First-principles data

r2SCAN gives FeGa3 in P42/mnm a conventional cell volume (16 atoms) of 248.3 Å³ and a volume per atom of 15.52 Å³.

r2SCAN+SOC gives Mg2AuRh in Fm-3m a conventional cell volume (Z = 4) of 251.8 Å³.